## ordered Mg$_{0.5}$Cd$_{0.25}$Zn$_{0.25}$O(110) slab [I$\bar{4}$2m, #121]
band alignment in G0W0 (on r²SCAN's bands) results
surface quasiparticle ionisation energy (IE) from G_0W_0: 7.36 eV
depth of the G0W0 conduction band minimum below the vacuum level at the most stable surface: 3.69 eV

## Y$_{2}$ScO$_{3}$(OH)Se(0001) slab [R$\bar{3}$m, #166]
band alignment in G0W0 (on r²SCAN's bands) results
surface quasiparticle ionisation energy (IE) from G_0W_0: 4.06 eV
surface EA (G0W0): 0.02 eV